Calculated properties

Pt3Sn (P63/mmc); r2SCAN; unscreened Drude ħω_p: 4.70 eV; lowest unscreened intraband plasma energy over electric-field directions: 3.27 eV; lowest plasmon energy ħω_pl: 21.57 eV; fraction of incident sunlight absorbed by an opaque specimen: 41 %; VLT (10 nm film): 19 %; hyperbolic bandwidth: 0.00 eV
La2Au4Zn3Sn (P-4m2); r2SCAN; unscreened Drude ħω_p: 4.02 eV; lowest unscreened intraband plasma energy over electric-field directions: 2.53 eV; lowest plasmon energy ħω_pl: 11.34 eV; localised surface plasmon Q factor (−ε_1/ε_2) for 633 nm light: 0.70; fraction of incident sunlight absorbed by an opaque specimen: 35 %; VLT (10 nm film): 33 %